Simulation summary

triclinic Bi4Nb2O11 (bismuth niobium oxide) [P-1, triclinic] | r2SCAN meta-GGA | net moment per formula unit 0.00 μB
monoclinic Ga3RhO6 (gallium rhodium oxide) [P21/m, monoclinic] | r2SCAN meta-GGA | net moment per formula unit 0.00 μB